First-principles data

[r2SCAN+U] Co1 Mg30 O32 V1 [P4/mmm]: Mg–O nearest-neighbor distance = 2.07 Å, Co–O nearest-neighbor distance = 2.09 Å, V–O nearest-neighbor distance = 2.12 Å
[r²SCAN] Sr3Pd4In4 [Immm]: Pd–In nearest-neighbor distance = 2.75 Å, Sr–Pd nearest-neighbor distance = 3.23 Å
[r²SCAN] Ni12SnB5 [Immm]: closest B–B contact distance = 1.77 Å, Ni–B nearest-neighbor distance = 1.97 Å, Ni–Sn nearest-neighbor distance = 2.50 Å
[r²SCAN] Al1 Ni1 Pt2 [P4/mmm]: Pt–Al nearest-neighbor distance = 2.64 Å, Pt–Ni nearest-neighbor distance = 2.64 Å
[r²SCAN] PdAu2In6 [Immm]: Pd–In nearest-neighbor distance = 2.76 Å, Au–In nearest-neighbor distance = 2.83 Å
[r²SCAN] Bi1 Ni1 Se1 [Pmn21]: Ni–Se nearest-neighbor distance = 2.44 Å, Bi–Ni nearest-neighbor distance = 2.65 Å
[r²SCAN] Mg1 Sn2 Y1 [P4/mmm]: Mg–Sn nearest-neighbor distance = 3.22 Å, Y–Sn nearest-neighbor distance = 3.22 Å
[r2SCAN+rVV10] C10H6Cu3N16O4 [P21/c]: C–H nearest-neighbor distance = 1.08 Å, closest N–N contact distance = 1.15 Å, C–O nearest-neighbor distance = 1.24 Å, C–N nearest-neighbor distance = 1.33 Å, Cu–N nearest-neighbor distance = 1.94 Å
[r²SCAN] In1 Mg2 Sc1 [Amm2]: closest Mg–Mg contact distance = 3.05 Å, Mg–In nearest-neighbor distance = 3.06 Å, Sc–In nearest-neighbor distance = 3.09 Å, Sc–Mg nearest-neighbor distance = 3.10 Å
[r²SCAN] Fe1 H6 In1 K1 [P312]: Fe–H nearest-neighbor distance = 1.57 Å, In–H nearest-neighbor distance = 2.06 Å, K–H nearest-neighbor distance = 2.52 Å
[r2SCAN+rVV10] C16H8Cl3Cu2N4S4Se4 [P-1]: C–H nearest-neighbor distance = 1.08 Å, C–N nearest-neighbor distance = 1.32 Å, closest C–C contact distance = 1.34 Å, C–S nearest-neighbor distance = 1.72 Å, C–Se nearest-neighbor distance = 1.88 Å, Cu–N nearest-neighbor distance = 1.95 Å
[r²SCAN] Ti12CoIn3 [P4/mmm]: Ti–Co nearest-neighbor distance = 2.70 Å, closest Ti–Ti contact distance = 2.70 Å, Ti–In nearest-neighbor distance = 2.94 Å